First-principles data

With SCAN+rVV10, we obtain for BClBrI (P2<sub>1</sub>/m) a conventional cell volume (8 atoms) of 254.6 Å³.

With PBEsol, we obtain for Fe<sub>2</sub>NiGa (F-43m) a conventional cell volume of 181.9 Å³ and a number of formula units Z of 4.

Calculations on matlockite-type SrFBr (P4/nmm) with vdW-DF-C09 yield a conventional cell volume (6 atoms) of 125.2 Å³ and a volume per atom of 20.86 Å³.

Calculations on CoPt2 (P-3m1) with r²SCAN yield a conventional cell volume of 42.48 Å³ and a number of atoms in the cell of 3.

With HSEsol, we obtain for Cd<sub>2</sub>OTe (I-42d) a conventional cell volume of 367.4 Å³, a number of atoms in the cell of 16 and a volume per atom of 22.96 Å³.

Calculations on MoReS<sub>3</sub>Se (Pmm2) with PBE+D3(BJ) yield a conventional cell volume of 211.2 Å³ and a number of atoms in the cell of 12.

Calculations on PdZr3Ni2Si3 (P3m1) with r²SCAN+rVV10 yield a conventional cell volume (9 atoms) of 155.6 Å³.

With r²SCAN, we obtain for NbO<sub>2</sub> (Pa-3) a conventional cell volume (Z = 4) of 129.1 Å³.

Calculations on PtNiCoAl<sub>3</sub> (P4mm) with PBEsol yield a conventional cell volume (6 atoms) of 74.55 Å³.

Calculations on PbFCl-type HoSF with r²SCAN (remark: doubtful: the run may have ended in a false, metastable or unconverged electronic or spin state) yield a conventional cell volume (Z = 2) of 96.87 Å³ and a volume per atom of 16.14 Å³.

Calculations on ZrSiC2 (P3m1) with MACE-MPA-0 (machine-learned potential) yield a conventional cell volume of 53.72 Å³ and a number of formula units Z of 1.

With MACE-MPA-0 (machine-learned potential), we obtain for CoNiB (Fmmm) a conventional cell volume of 208.3 Å³ and a number of atoms in the cell of 24.

With PBEsol, we obtain for ordered Ge<sub>0.5</sub>Si<sub>0.5</sub>C (P3m1) a conventional cell volume of 89.63 Å³ and a number of atoms in the cell of 8.

With PBEsol, we obtain for BaF<sub>2</sub> (P-62m) a conventional cell volume (9 atoms) of 155.6 Å³ and a volume per atom of 17.29 Å³.

Calculations on Hf<sub>5</sub>Al (P-62m) with PBEsol yield a conventional cell volume of 123.0 Å³, a number of formula units Z of 1 and a volume per atom of 20.50 Å³.

Calculations on Ir3Ni (R-3m) with PBEsol yield a conventional cell volume (hexagonal axes, 12 atoms) of 159.6 Å³.

With PET-OMAD-S+D3(BJ) (machine-learned potential), we obtain for GaAl<sub>3</sub>As<sub>2</sub>SbP (Pm) a conventional cell volume (8 atoms) of 182.8 Å³.

Calculations on Ga<sub>3</sub>AsP<sub>2</sub> (Cmc2<sub>1</sub>) with PET-OMat-S (machine-learned potential) yield a conventional cell volume (24 atoms) of 523.0 Å³ and a volume per atom of 21.79 Å³.

Calculations on ZrSnTe<sub>4</sub> (P-4m2) with PBE yield a conventional cell volume (Z = 1) of 193.1 Å³.

With r²SCAN, we obtain for CaAl<sub>3</sub>C<sub>2</sub>N (P6<sub>3</sub>/mmc) a conventional cell volume (Z = 2) of 169.4 Å³.

With mBEEF, we obtain for K2Li2PtO4 (C2/m) a conventional cell volume (Z = 2) of 219.7 Å³ and a volume per atom of 12.20 Å³.

With r²SCAN, we obtain for YZr<sub>5</sub>GeN<sub>2</sub>Te (Pmmn) a conventional cell volume of 363.2 Å³ and a number of formula units Z of 2.

With r²SCAN, we obtain for Nd(OH)3 (P63/m) a conventional cell volume (14 atoms) of 134.1 Å³.

With optB88-vdW, we obtain for rock salt NbC a conventional cell volume (Z = 4) of 91.60 Å³.

With PBEsol, we obtain for Ti<sub>3</sub>Pt<sub>4</sub>Si<sub>4</sub> (Immm) a conventional cell volume (Z = 2) of 329.0 Å³.

Calculations on K<sub>5</sub>AgSe<sub>3</sub> (P-62m) with PET-OMat-S (machine-learned potential) yield a conventional cell volume (Z = 1) of 340.1 Å³.

Calculations on LiHfRhSn (F-43m) with LDA yield a conventional cell volume of 252.0 Å³ and a number of atoms in the cell of 16.

With PBE, we obtain for B2 LiMg (Pm-3m) a conventional cell volume (Z = 1) of 40.42 Å³.

With PET-MAD-S 1.6+D3(BJ) (machine-learned potential), we obtain for Cs<sub>2</sub>PbF<sub>6</sub> (P-3m1) a conventional cell volume of 175.0 Å³ and a number of atoms in the cell of 9.

With B3LYP, we obtain for Zn<sub>3</sub>Si<sub>2</sub>GeP<sub>6</sub> (C2) a conventional cell volume of 482.5 Å³ and a number of atoms in the cell of 24.

Calculations on SrNi<sub>2</sub>As<sub>2</sub> (I4/mmm) with PET-OMat-S (machine-learned potential) yield a conventional cell volume (Z = 2) of 179.4 Å³.

With PBEsol, we obtain for Mg<sub>5</sub>PdIn (P4/mmm) a conventional cell volume (Z = 1) of 146.4 Å³.